Calculated properties

Ti2TaWCo8 [P3m1] was studied in PBE, where its volume of the unit cell (Z = 1) equals 148.2 Å³.

Within r2SCAN, monoclinic CuLa2SbS6 [P21/c] is found to have a volume of the unit cell (20 atoms) of 442.8 Å³.

rhombohedral ZnPdLa2O6 [R-3] was studied in WC, where its volume of the unit cell (hexagonal axes) equals 368.1 Å³ and its number of atoms in the cell equals 30.

rhombohedral AgK3C4N4 [R3c] was studied in r2SCAN+D3(BJ)-ATM, where its volume of the unit cell (hexagonal axes, 72 atoms) equals 1431 Å³ and its volume per atom equals 19.88 Å³.